We ran r2SCAN on orthorhombic ScWCr intermetallic (#74) and found that its unit cell volume (12 atoms) is 208.4 Å³.
When fcc Tc is calculated with rVV10, the unit cell volume (4 atoms) is 59.50 Å³.